Task: estimate the r2SCAN+U result for K3NaFe2O8 in P-3m1.
Answer: mean local plus induced spin moment per Fe atom 2 Bohr magnetons

Q: What does r2SCAN give for Sr2Ag(AsO4)2 in C2/m?
A: The mean local plus induced spin moment per Ag atom is 1 Bohr magnetons.

Q: What does r2SCAN give for NiTi2Te4 in No. 12?
A: The mean local plus induced spin moment per Ni atom is 0.73 Bohr magnetons and the mean local plus induced spin moment per Ti atom is 0.40 Bohr magnetons.

Task: estimate the r2SCAN result for Na2NbF6 in No. 136.
Answer: mean local plus induced spin moment per Nb atom 1 Bohr magnetons

Q: What does r2SCAN+U give for zinc manganese oxide (ZnMn2O4) in No. 88?
A: The mean local plus induced spin moment per Mn atom is 4 Bohr magnetons.

Task: estimate the r2SCAN result for RbGd2F7 in No. 65.
Answer: mean local plus induced spin moment per Gd atom 7 Bohr magnetons

Q: What does r2SCAN give for YTi2In4 in I4/mmm (remark: With all its spins parallel, the crystal lies 16 meV per spin above this order in r2SCAN, which is far more than in the model. So its spins don't follow the model, and none of these values can be relied on)?
A: The mean local plus induced spin moment per Ti atom is 1.07 Bohr magnetons.

Q: What does r2SCAN+U+rVV10 give for CuMoTeO6 in No. 113?
A: The mean local plus induced spin moment per Cu atom is 1 Bohr magnetons.

Q: What does r2SCAN give for NiPt2O6 in No. 162?
A: The mean local plus induced spin moment per Ni atom is 3.99 Bohr magnetons.

Task: estimate the r2SCAN+U+rVV10 result for Rb3Fe2Cl9 in No. 164.
Answer: mean local plus induced spin moment per Fe atom 5 Bohr magnetons

Q: What does r2SCAN+U give for barium manganate(VI) (BaMnO4) in No. 19?
A: The mean local plus induced spin moment per Mn atom is 1 Bohr magnetons.

Q: What does r2SCAN+U give for TlMnO3 in C2/c?
A: The mean local plus induced spin moment per Mn atom is 4 Bohr magnetons.